Calculated properties

Calculations on trigonal rubidium plutonium tin iodide RbPuSnI6 (P312) with r2SCAN+U yield a volume of 50 Å³ per atom. Calculations on YHf2Ru3 (P4/mmm) with r²SCAN yield a mean interband ε2 from 800 to 2500 nm of 17. Calculations on orthorhombic nickel phosphide Ni5P2 (Ibam) with r²SCAN yield a volume of 11 Å³ per atom. Calculations on orthorhombic LuBr2I (Cmcm) with GGA-PBEsol yield a lowest optical phonon at the zone centre (negative if imaginary) of 34.48 cm⁻¹, a mean electronic relative permittivity of 4.859 and a long-wavelength refractive index (mean over directions) of 2.204. Calculations on orthorhombic barium yttrium molybdenum oxide Ba4YMo3O12 (Immm) with r2SCAN+U yield a magnetic moment of 0.0 μB per atom. Calculations on p-type transport in orthorhombic mercury cadmium sulfide HgCd2S3 (Cmc21) with HSE06+SOC yield a Seebeck coefficient at 900 K (doping 1e+18 per cm³) of 720 μV/K, a Seebeck coefficient at 900 K (doping 1e+19 per cm³) of 522 μV/K, a Seebeck coefficient at 900 K (doping 1e+20 per cm³) of 326 μV/K and a Seebeck coefficient at 900 K (doping 1e+21 per cm³) of 147 μV/K. With HSE06, we obtain for orthorhombic Be2Zn2STe3 (Pmm2) a volume of 23 Å³ per atom. With r²SCAN, we obtain for hexagonal titanium tin carbide Ti4SnC3 (P63/mmc) a reflectance (450 nm) of 45 %, a reflectance (550 nm) of 53 %, a reflectance (633 nm) of 54 % and a reflectance (650 nm) of 54 %. Calculations on Na3Sc(BO3)2 (P21/c) (at 300 K) with r²SCAN yield a median speed (heat carriers along the worst direction) of 1.4 km/s. With r2SCAN+rVV10 shifted to the HSE06 gap, we obtain for tetragonal rubidium gold thallium phosphide RbAu4TlP2 (I-4) a refractive index at long wavelengths of 3.41, an electronic permittivity of 11.6, a refractive index at 589 nm of 3.77, a birefringence at long wavelengths of 0.684, a birefringence at 589 nm of 0.517 and an onset of direct absorption at 1 per μm of 1.61 eV. With r2SCAN with HSE06 band edges, we obtain for N_O in orthorhombic CaGe2O5 (Wyck. 4h, x/a = 0.16, y/b = 0.07, z/c = 0.5) (remark: further charges may be stable) an emission width at 300 K (hole capture at charge -1) of 0.70 eV. With r²SCAN, we obtain for La4Cd3Tl (R-3m) a states at the Fermi level per eV per atom of its element (La 5d) of 1.16, a states at the Fermi level per eV per atom of its element (La 4f) of 0.14, a states at the Fermi level per eV per atom of its element (Cd 4d) of 0.012, a states at the Fermi level per eV per atom of its element (Tl 6s) of 0.036 and a states at the Fermi level per eV per atom of its element (Tl 6p) of 0.80.